Simulation summary

[DFT (r2SCAN)] Y4ZrRuRhN [I4mm]: E_f = -0.8 eV per atom
[DFT (r2SCAN)] B0.933Ru0.067As [F-43m], random alloy: energy of mixing = 66.3 meV/atom, regular-solution coefficient of the mixing energy = 2.130 eV per shared site, ρ_calc = 5.40 g/cm^3, (V − V_Vegard)/V_Vegard = 0.4 %
[DFT (r2SCAN)] BiSr3O6 [R-3]: atomic volume = 17 Å3/atom
[DFT (r2SCAN)] PdY3O6 [R-3]: nearest-neighbour bond length d(Pd–O) = 2.03 Å, nearest-neighbour bond length d(Y–O) = 2.19 Å
[DFT (r2SCAN)] Ru2La [P63/mmc]: 5d orbital population per La atom (occupied states) = 2.3, DOS-weighted average of E − E_F over occupied La 5d states = -2.41 eV, 4f orbital population per La atom (occupied states) = 0.2, DOS-weighted average of E − E_F over occupied La 4f states = -1.54 eV, 4d orbital population per Ru atom (occupied states) = 7.2, DOS-weighted average of E − E_F over occupied Ru 4d states = -2.22 eV
[DFT (r2SCAN)] NiCeAs [P-6m2]: 4s orbital population per As atom (occupied states) = 1.5, DOS-weighted average of E − E_F over occupied As 4s states = -11.45 eV, 4p orbital population per As atom (occupied states) = 3.7, DOS-weighted average of E − E_F over occupied As 4p states = -3.60 eV
[the study of adsorption in HSE06+D4 (starting from r2SCAN's structures)] Al3Au2Y [C2/m], (11-3) facet: energy of adsorption of OH from the D4-corrected HSE06 hybrid functional = -1.67 eV, chlorine adsorption energy E_ads at the HSE06-D4 level = -2.02 eV, HSE06-D4 adsorption energy of Cl relative to that of OH = -0.35 eV
[DFT (r2SCAN)] Pd2Mg2La [I4/mmm]: interband ε_2 at 0.5 eV = 85, interband ε_2 at 0.75 eV = 74, interband ε_2 at 1 eV = 37, interband ε_2 at 1.25 eV = 20, interband ε_2 at 1.5 eV = 13, interband ε_2 at 2 eV = 9.1
[DFT (r2SCAN)] Ni5SbP [P4/mmm]: saturation magnetization = 0.048 T, spin polarisation P(E_F) = 5 %
[r2SCAN+rVV10] SnIn4BiSe8 [R3m]: mean atoms-in-molecules (AIM) charge on Bi = 1.19 e, mean atoms-in-molecules (AIM) charge on In = 1.14 e, mean atoms-in-molecules (AIM) charge on Sn = 0.91 e, mean atoms-in-molecules (AIM) charge on Se = -0.83 e
[DFT (r2SCAN)] CuNi6Zr2 [C2/m]: shear modulus G = 78.0 GPa, Young's modulus = 206 GPa, Poisson ratio (ν) = 0.32, ρ_calc = 8.64 g/cm^3, bulk modulus (K) = 190 GPa, elastic anisotropy index Aᵁ = 0.40
[r2SCAN+U and HSE06] Ni7Ba2F18 [P-1]: strongest infrared line wavenumber = 352 cm^-1, integrated intensity of the strongest infrared absorption band = 589 km/mol, total infrared absorption intensity = 5543 km/mol, largest ω_LO among the polar modes = 550 cm^-1
[r2SCAN+U] VSb3(PO4)6 [P1]: elastic stiffness constant C45 = 0.8 GPa, elastic stiffness constant C46 = 1.5 GPa, elastic stiffness constant C56 = -7.9 GPa
[r2SCAN+rVV10 and r2SCAN] NdCsTe2 [R-3m]: Fröhlich polaron constant α of conduction electrons = 1.71, electron polaron binding energy = 31 meV, effective mass of the electron polaron = 0.65 m₀, hole–LO-phonon Fröhlich coupling α_h = 1.75, E_b (hole polaron) = 32 meV, polaron effective mass m_p* (holes) = 0.69 m₀
[DFT (r2SCAN)] L12 NbZn3 [Pm-3m]: real part ε_1 of the complex permittivity for 633 nm light = 3.5, dielectric loss factor ε″ at 633 nm wavelength = 9.8
[DFT (r2SCAN)] Al8Fe3 [C2/c]: theoretical band gap = 0.0 eV